Calculated properties

zinc blende gallium nitride / GFN1-xTB (tight binding) / unit cell volume: 103.3 Å³ / number of atoms in the cell: 8
LaRbS₂ (space group R3̄m, No. 166) / PBEsol / cell volume V (hexagonal axes, 12 atoms): 356.8 Å³ / volume per atom: 29.73 Å³
CaLaMg₂ (space group Immm, No. 71) / PBEsol / conventional cell volume (Z = 2): 240.8 Å³
Cd₃HgS₂Se₂ (space group R3m, No. 160) / PBEsol / cell volume V (hexagonal axes): 637.0 Å³ / number of formula units Z: 3